DFT results

Crystal & Space group & Theory & Bulk elastic modulus [GPa] \\
\hline
Br6PdTl2 & No. 225 & DFT-PBEsol & 21 \\